Crystal & Symmetry & Theory & Remark & Result \\
\hline
Ag3HgVO4 & P1 & r2SCAN+U & - & energy above hull 0.0 meV/atom; density 7.67 g/cm³; formation energy with spin-orbit coupling -1.129 eV/atom \\
Th2AmO6 & P-3m1 & r2SCAN meta-GGA & - & energy above hull 28 meV/atom; cohesive energy 7.27 eV/atom; density 10.49 g/cm³; formation energy with spin-orbit coupling -3.840 eV/atom \\
Dy3WO6(BO3) & P63 & r2SCAN meta-GGA & 4f levels left out & energy above hull 9 meV/atom; density 8.33 g/cm³; formation energy with spin-orbit coupling -3.344 eV/atom \\
pyrochlore bismuth zirconate & - & r2SCAN meta-GGA & - & energy above hull 75 meV/atom; cohesive energy 5.81 eV/atom; density 7.67 g/cm³; formation energy with spin-orbit coupling -2.453 eV/atom \\